DFT results

Q: What does DFT-r2SCAN give for tetragonal MgAu7Al2 [I4/mmm]?
A: The magnesium electric field gradient (Vzz) is 0.04 ×10²¹ V/m², the asymmetry parameter η of the Mg EFG tensor is 0.00, the magnitude of CQ(Mg) is 0.212 MHz, the highest-frequency Mg NQR line is 0.064 MHz, the aluminum electric field gradient (Vzz) is 0.77 ×10²¹ V/m² and the asymmetry parameter η of the Al EFG tensor is 0.00.

Q: What does r2SCAN+rVV10 give for orthorhombic Tl2TeOF4 [Cmcm]?
A: The fluorine electric field gradient (Vzz) is 9.91 ×10²¹ V/m² and the asymmetry parameter η of the F EFG tensor is 0.34.

Q: What does DFT-r2SCAN give for monoclinic Mn2Pd8Al [C2/m]?
A: The manganese electric field gradient (Vzz) is -1.31 ×10²¹ V/m², the asymmetry parameter η of the Mn EFG tensor is 0.09, the magnitude of CQ(Mn) is 10.5 MHz, the highest-frequency Mn NQR line is 3.14 MHz, the aluminum electric field gradient (Vzz) is -0.77 ×10²¹ V/m² and the asymmetry parameter η of the Al EFG tensor is 0.57.

Task: estimate the DFT-r2SCAN result for orthorhombic SrCoGa2 [Cmcm].
Answer: strontium electric field gradient (Vzz) 5.87 ×10²¹ V/m², asymmetry parameter η of the Sr EFG tensor 1, magnitude of CQ(Sr) 43.3 MHz, highest-frequency Sr NQR line 6.60 MHz, cobalt electric field gradient (Vzz) -2.77 ×10²¹ V/m² and asymmetry parameter η of the Co EFG tensor 0.15

Task: estimate the DFT-r2SCAN result for Sc5Ni2Sn [I4/mcm].
Answer: nickel electric field gradient (Vzz) -3.87 ×10²¹ V/m², asymmetry parameter η of the Ni EFG tensor 0.18, magnitude of CQ(Ni) 15.1 MHz, highest-frequency Ni NQR line 7.61 MHz, tin electric field gradient (Vzz) -3.70 ×10²¹ V/m² and asymmetry parameter η of the Sn EFG tensor 0.00

Task: estimate the DFT-r2SCAN result for tetragonal VCoIr2 [P4/mmm].
Answer: vanadium electric field gradient (Vzz) -1.82 ×10²¹ V/m², asymmetry parameter η of the V EFG tensor 0.00, magnitude of CQ(V) 2.29 MHz, highest-frequency V NQR line 0.491 MHz, cobalt electric field gradient (Vzz) -3.19 ×10²¹ V/m² and asymmetry parameter η of the Co EFG tensor 0.00

Task: estimate the DFT-r2SCAN result for orthorhombic Pd4Si [Fdd2].
Answer: silicon electric field gradient (Vzz) -1.53 ×10²¹ V/m² and asymmetry parameter η of the Si EFG tensor 0.30

Q: What does DFT-r2SCAN give for orthorhombic AgScSnS3 [Pnma]?
A: The tin electric field gradient (Vzz) is -9.27 ×10²¹ V/m² and the asymmetry parameter η of the Sn EFG tensor is 0.28.

Q: What does r2SCAN+U give for rhombohedral BaFe2O(BO3)2 [R32]?
A: The barium electric field gradient (Vzz) is -6.74 ×10²¹ V/m², the asymmetry parameter η of the Ba EFG tensor is 0.01, the magnitude of CQ(Ba) is 38.5 MHz, the highest-frequency Ba NQR line is 19.2 MHz, the iron electric field gradient (Vzz) is -7.26 ×10²¹ V/m² and the asymmetry parameter η of the Fe EFG tensor is 0.01.

Q: What does r2SCAN+rVV10 give for rhombohedral Au2BiSb [R-3m]?
A: The bismuth electric field gradient (Vzz) is 0.34 ×10²¹ V/m², the asymmetry parameter η of the Bi EFG tensor is 0.00, the magnitude of CQ(Bi) is 3.47 MHz, the highest-frequency Bi NQR line is 0.578 MHz, the antimony electric field gradient (Vzz) is 1.11 ×10²¹ V/m² and the asymmetry parameter η of the Sb EFG tensor is 0.00.

Task: estimate the DFT-r2SCAN result for orthorhombic ordered CaGa0.5Al0.5 [Cmcm].
Answer: calcium electric field gradient (Vzz) -1.62 ×10²¹ V/m², asymmetry parameter η of the Ca EFG tensor 0.43, magnitude of CQ(Ca) 1.60 MHz, highest-frequency Ca NQR line 0.335 MHz, gallium electric field gradient (Vzz) -5.32 ×10²¹ V/m² and asymmetry parameter η of the Ga EFG tensor 0.47

Q: What does DFT-r2SCAN give for calcite-type ZnCO3?
A: The oxygen electric field gradient (Vzz) is -12.2 ×10²¹ V/m², the asymmetry parameter η of the O EFG tensor is 0.99, the magnitude of CQ(O) is 7.53 MHz and the highest-frequency O NQR line is 2.00 MHz.